Q: What does r2SCAN give for monoclinic In2O3 (C2/m) (at 15 GPa)?
A: The calculated min. direct gap is 1.753 eV.
Experiment gives In2O3 (Ia-3) at ambient pressure a band gap of 2.7 eV.